DFT results

We ran r²SCAN+rVV10 on cesium oxide (10-14) on SiGe(110) and found that its work of separation is 0.886 J m-2, its minimum distance across the interface d_min is 1.60 Å and its interface dipole is -3.15 eV.

When Pnma BaCl2(101) on P21/c ZrO2(110) is calculated with r²SCAN+rVV10, the work of separation is 0.87 J m-2, the minimum distance across the interface d_min is 2.53 Å and the interface dipole is 0.47 eV.

When dicobalt silicide (001) on rhodium(III) sulfide (010) is calculated with r²SCAN+rVV10 (remark: this method failed a lab check: work of separation), the work of separation is 3.09 J m-2.

When the rhenium(0001)/C-terminated tungsten carbide (0001) interface is calculated with r²SCAN+rVV10, the work of separation is 6.94 J m-2, the effective work of adhesion min(W_sep, 2γ_metal) is 6.41 J m-2, the equilibrium contact angle is 0 ° and the interface distance d_int is 1.49 Å.

When calcium metaniobate (100) on Ba5Nb4O15(0001) is calculated with r²SCAN+rVV10, the work of separation is 1.59 J m-2, the minimum distance across the interface d_min is 2.29 Å and the interface dipole is -1.28 eV.

When Au(001) on Al2SiO5(101) (andalusite structure) is calculated with r²SCAN+rVV10 (remark: this method failed a lab check: a work of adhesion's change between two substrates), the work of separation is 0.82 J m-2, the effective work of adhesion min(W_sep, 2γ_metal) is 0.82 J m-2 and the equilibrium contact angle is 114 °.

When Hf3Si2(111) on AgLaOS(103) is calculated with r²SCAN+rVV10 (remark: this method failed a lab check: work of separation), the work of separation is 2.49 J m-2.

When the nickel(111)/BaO-terminated barium titanate (001) interface is calculated with r²SCAN+rVV10 (remark: the interface didn't stay intact; this method failed a lab check: a work of adhesion's change between two substrates), the work of separation is 0.77 J m-2, the effective work of adhesion min(W_sep, 2γ_metal) is 0.77 J m-2 and the equilibrium contact angle is 133 °.